Computed values

DFT-r2SCAN run on monoclinic CdCu2S3SeSn in Cm, #8 finished: cell volume V = 351.4 Å³, number of atoms in the cell = 16, volume per atom = 21.96 Å³
DFT-PBEsol run on tetragonal Y-Mg-In compound Y3Mg2In in P4/mmm, #123 finished: unit cell volume = 157.0 Å³, number of formula units Z = 1
DFT-PBEsol run on monoclinic Ag2Al2SSe3 in C2, #5 finished: volume of the conventional unit cell = 369.7 Å³, number of formula units Z = 2, volume per atom = 23.11 Å³
DFT-r2SCAN run on cubic hafnium palladium antimonide (Hf6PdSb) in Pm-3, #200 finished: volume of the conventional unit cell = 164.7 Å³, number of atoms in the cell = 8
PET-MAD-S 1.6 (machine-learned potential) run on rhombohedral Ti-Ta compound TiTa in R-3m, #166 finished: conventional cell volume (hexagonal axes) = 108.4 Å³, number of formula units Z = 3
r²SCAN+rVV10 run on tetragonal cesium barium chloride (Cs2BaCl4) in I-42d, #122 finished: volume of the conventional unit cell (Z = 4) = 938.6 Å³, volume per atom = 33.52 Å³
DFT-r2SCAN run on wurtzite-stannite Cu2CdGeS4 in Pmn21 finished: volume of the unit cell (Z = 2) = 316.6 Å³
DFT-PBEsol run on CdInPS in R3m finished: unit cell volume (hexagonal axes, 12 atoms) = 301.6 Å³